First-principles data

hexagonal La-Pt-In compound La3Pt2In3 in P-62m, hexagonal was studied in r2SCAN, where its density of electronic states at εF equals 0.65 per eV per atom. Within r2SCAN, orthorhombic La-Rh-In compound La5RhIn2 in Pbam, orthorhombic is found to have a density of electronic states at εF of 0.94 per eV per atom. monoclinic Mn-Ru-Pt compound MnRuPt6 in C2/m, monoclinic was studied in r2SCAN, where its density of electronic states at εF equals 1.00 per eV per atom. Within r2SCAN, tetragonal Mg-Zr compound MgZr4 in I4/m, tetragonal is found to have a density of electronic states at εF of 0.98 per eV per atom. Within r2SCAN, tetragonal yttrium cobalt rhodium silicide YCoRhSi2 in I-4m2, tetragonal is found to have a density of electronic states at εF of 0.45 per eV per atom. tetragonal platinum zinc antimonide Pt9ZnSb2 in P4/mmm, tetragonal was studied in r2SCAN, where its density of electronic states at εF equals 0.38 per eV per atom. triclinic Sr2C2I in P-1, triclinic was studied in r2SCAN+rVV10, where its density of electronic states at εF equals 0.24 per eV per atom. Within r2SCAN, orthorhombic La-Pt-Ga compound LaPt2Ga in Pnma, orthorhombic is found to have a density of electronic states at εF of 0.38 per eV per atom. Within r2SCAN, tetragonal calcium vanadium platinum germanide Ca2VPt4Ge3 in P-4m2, tetragonal is found to have a density of electronic states at εF of 0.48 per eV per atom. cubic Zr-Ni-Au-In compound ZrNiAuIn in F-43m, cubic was studied in r2SCAN, where its density of electronic states at εF equals 0.48 per eV per atom. orthorhombic yttrium nickel germanide Y4Ni3Ge8 in Pmm2, orthorhombic was studied in r2SCAN, where its density of electronic states at εF equals 0.37 per eV per atom. hexagonal Hf-Ag-Zn compound Hf2AgZn6 in P6/mmm, hexagonal was studied in r2SCAN, where its density of electronic states at εF equals 0.47 per eV per atom. Within r2SCAN, orthorhombic Mg-Rh-Ga compound Mg2Rh3Ga in Cmmm, orthorhombic is found to have a density of electronic states at εF of 0.34 per eV per atom. Within r2SCAN, tetragonal Ta-Ni-Au compound TaNi2Au in I-4m2, tetragonal is found to have a density of electronic states at εF of 0.67 per eV per atom. CuPt-ordered InGaSb2 was studied in r2SCAN+rVV10, where its density of electronic states at εF equals 0.003 per eV per atom. Within r2SCAN, tetragonal magnesium ruthenium phosphide MgRuP in P4/nmm, tetragonal is found to have a density of electronic states at εF of 0.52 per eV per atom. orthorhombic copper rhodium iridium sulfide CuRhIrS4 in Imma, orthorhombic was studied in r2SCAN, where its density of electronic states at εF equals 0.57 per eV per atom. Ni3O2(BO3) in P2/m was studied in r2SCAN+U, where its density of electronic states at εF equals 0.26 per eV per atom. Within r2SCAN+rVV10, AlSbSe4 in C2/m is found to have a density of electronic states at εF of 0.30 per eV per atom. Within r2SCAN, orthorhombic Nb-V-Mn compound NbV5Mn6 in Cmmm, orthorhombic is found to have a density of electronic states at εF of 0.61 per eV per atom. tetragonal zirconium cobalt zinc boride Zr2Co5ZnB2 in P4/mbm, tetragonal was studied in r2SCAN, where its density of electronic states at εF equals 0.24 per eV per atom. Within r2SCAN, ScZr14Ta in Amm2 is found to have a density of electronic states at εF of 1.16 per eV per atom. orthorhombic W-Mo compound W3Mo in Cmmm, orthorhombic was studied in r2SCAN, where its density of electronic states at εF equals 0.41 per eV per atom. Within r2SCAN, orthorhombic yttrium cobalt rhodium silicide YCo2RhSi2 in Imma, orthorhombic is found to have a density of electronic states at εF of 0.20 per eV per atom.